Crystal	Symmetry	Theory	Remark	Result
hexagonal Ti (0001)/orthorhombic InPO4 (011) interface	-	r²SCAN+rVV10	this method failed a lab check: work of separation	interface separation energy 3.45 J/m²
Cs6Mn3Cl14	P3, #143	r²SCAN+U+rVV10	-	electron DOS mass mde 18 m_e; effective density of states for electrons at T = 300 K 1.8e+21 cm⁻³; separation between the lowest conduction band and the next one of the same spin 0.00 eV; separation between Ec↑ and Ec↓ 1.76 eV; hole effective mass 30 m_e; hole DOS mass mdh 11 m_e